Computed values

| compound | space group | functional | result |
|---|---|---|---|
| tetragonal rubidium iron sulfide (Rb4FeS4) | P4_2/nmc | r2SCAN+SOC | magnetic anisotropy constant 0.34 MJ/m³; magnetic anisotropy energy 0.60 meV per magnetic atom; spin magnetisation 0.17 T |
| rhombohedral Cs2Zr(BO3)2 | R-3m | r2SCAN+rVV10 | bulk over shear modulus 1.56; longitudinal sound speed 4.86 km/s; transverse sound speed 2.86 km/s; mean sound speed 3.16 km/s; Debye temperature 379 K; minimum lattice thermal conductivity 0.95 W/(m K) |
| orthorhombic yttrium platinum germanide (YPtGe2) | Cmcm | r2SCAN | elastic constant (C44) 34.4 GPa; elastic constant (C55) 40.8 GPa; elastic constant (C66) 46.7 GPa |
| monoclinic CdTiSiO5 | C2/c | r2SCAN | energy above hull 7 meV/atom; cohesive energy 5.80 eV/atom; density 4.88 g/cm³ |